Crystal  Symmetry  Theory  ΔEf [eV/atom]
BiCuIrO6  Pc  r²SCAN  -0.83